Computed values

Crystal & Symmetry & Method & ⟨q_Bader⟩(Mg) [e] & ⟨q_Bader⟩(Rh) [e] & ⟨q_Bader⟩(Ir) [e] \\
\hline
Mg8Rh2Ir & C2/m & r2SCAN meta-GGA & 1.48 & -3.71 & -4.43 \\